At the r2SCAN meta-GGA level, Ga2CuMg [R3m, rhombohedral] shows an optical reflectivity R at 450 nm of 63 %, an optical reflectivity R at 550 nm of 68 %, an optical reflectivity R at 633 nm of 67 % and an optical reflectivity R at 650 nm of 67 %. At the r2SCAN meta-GGA level, GaZn11Ca [C2/m, monoclinic] shows an optical reflectivity R at 450 nm of 76 %, an optical reflectivity R at 550 nm of 76 %, an optical reflectivity R at 633 nm of 75 % and an optical reflectivity R at 650 nm of 75 %.